r2SCAN+rVV10 predicts that tetragonal barium titanate (110) (distorted by relaxation) deposited on ML tungsten disulfide (remark: this method missed its lab check) has an electronic permittivity of the film's bulk crystal along the normal of 5.81.